Calculated properties

When NaCd2AlS4 (I-42m) is calculated with PET-OMat-S+D3(BJ) (machine-learned potential), the unit cell volume is 378.2 Å³ and the number of formula units Z is 2.
We ran DFT (PBEsol) on AuO$_{2}$ (P4$_{2}$/mnm, no. 136) and found that its unit cell volume is 70.69 Å³ and its number of formula units Z is 2.
When Sc$_{2}$HfC$_{2}$ (Immm, no. 71) is calculated with HSE06 hybrid DFT, the unit cell volume is 153.0 Å³, the number of formula units Z is 2 and the volume per atom is 15.30 Å³.
We ran DFT (PBEsol) on Cd₂Zn₄STeSe₄ (Cm) and found that its unit cell volume (24 atoms) is 591.7 Å³.
When RbCsBr2 (R-3m) is calculated with r2SCAN+SOC, the unit cell volume (hexagonal axes) is 541.1 Å³ and the number of atoms in the cell is 12.
We ran r2SCAN meta-GGA on MgZnO$_{2}$ (I$\bar{4}$2d, no. 122) and found that its unit cell volume (16 atoms) is 189.0 Å³.
When Cs2UI6 (P-3m1) is calculated with PBEsol+U, the unit cell volume is 406.4 Å³ and the number of formula units Z is 1.
We ran BLYP on WCoSi (P3$_{1}$12, no. 151) and found that its unit cell volume is 122.5 Å³ and its number of atoms in the cell is 9.
We ran r2SCAN+rVV10 on AuSnBi (F-43m) and found that its unit cell volume (Z = 4) is 320.9 Å³.
When C7H9NO3 (P212121) is calculated with r2SCAN+rVV10, the unit cell volume (Z = 4) is 689.6 Å³.
We ran HISS on MgPt4Ag (F-43m) and found that its unit cell volume is 407.2 Å³ and its number of formula units Z is 4.
When NbTi$_{4}$N$_{5}$ (I4/mmm, no. 139) is calculated with SevenNet-0 (machine-learned potential), the unit cell volume (20 atoms) is 198.8 Å³ and the volume per atom is 9.938 Å³.
We ran r2SCAN meta-GGA on Pd2AgZn6 (P-62m) and found that its unit cell volume (Z = 1) is 131.4 Å³.
We ran r2SCAN meta-GGA on pyrite-type MgF$_{2}$ and found that its unit cell volume (Z = 4) is 120.2 Å³.
We ran MS1 on Mg$_{2}$GeSiAs$_{4}$ (I$\bar{4}$, no. 82) and found that its unit cell volume is 389.1 Å³, its number of atoms in the cell is 16 and its volume per atom is 24.32 Å³.
We ran DFT (PBEsol) on Ti3GaC (Pm-3m) and found that its unit cell volume is 69.87 Å³ and its number of formula units Z is 1.
We ran TM on HfZrAsP (P$\bar{6}$m2, no. 187) and found that its unit cell volume (8 atoms) is 149.4 Å³.
When Ca$_{4}$GeSe$_{5}$ (I4, no. 79) is calculated with vdW-DF2, the unit cell volume (20 atoms) is 554.7 Å³.
We ran DFT (PBEsol) on In$_{4}$Ga$_{3}$AlAs$_{8}$ (P$\bar{4}$m2, no. 115) and found that its unit cell volume is 406.0 Å³ and its number of atoms in the cell is 16.
When mertieite-II (Pd$_{8}$Sb$_{3}$) is calculated with r2SCAN meta-GGA, the unit cell volume (hexagonal axes) is 2208 Å³ and the number of formula units Z is 12.
When CdGeTeO$_{6}$ (P312, no. 149) is calculated with r2SCAN meta-GGA, the unit cell volume is 107.7 Å³ and the number of formula units Z is 1.
When orthorhombic CaMoO$_{3}$ is calculated with r2SCAN+U, the unit cell volume is 240.0 Å³ and the number of formula units Z is 4.
We ran r2SCAN+U+rVV10 on FeSeF7 (P21) and found that its unit cell volume is 275.6 Å³ and its number of atoms in the cell is 18.
We ran r2SCAN+D4 on Al$_{3}$BAs$_{4}$ (P$\bar{4}$3m, no. 215) and found that its unit cell volume is 161.9 Å³ and its number of atoms in the cell is 8.
When 2H-GaSb is calculated with PET-OMAD-S (machine-learned potential), the unit cell volume is 114.0 Å³ and the number of atoms in the cell is 4.
When YLuO3 (R32) is calculated with DFT (PBEsol), the unit cell volume (hexagonal axes, 30 atoms) is 415.4 Å³.
We ran PET-MAD-S 1.6 (machine-learned potential) on alpha-WO$_{3}$ (P4/nmm, no. 129) and found that its unit cell volume is 111.1 Å³ and its number of formula units Z is 2.
We ran r2SCAN meta-GGA on Re$_{2}$FeSi (Imm2, no. 44) and found that its unit cell volume is 103.1 Å³ and its number of atoms in the cell is 8.
We ran r2SCAN meta-GGA on LaAcAl$_{2}$O$_{6}$ (I4/mmm, no. 139) and found that its unit cell volume (40 atoms) is 448.0 Å³.
We ran SevenNet-l3i5+D3(BJ) (machine-learned potential) on SbIn$_{3}$Se$_{6}$ (P2$_{1}$/m, no. 11) and found that its unit cell volume is 524.4 Å³ and its number of atoms in the cell is 20.
We ran DFT (PBEsol) on MgCdHgTe3 (Cm) and found that its unit cell volume is 408.7 Å³, its number of atoms in the cell is 12 and its volume per atom is 34.05 Å³.
When Cd$_{2}$HgSeTe$_{2}$ (Imm2, no. 44) is calculated with Stillinger-Weber (force field), the unit cell volume (Z = 2) is 382.0 Å³ and the volume per atom is 31.83 Å³.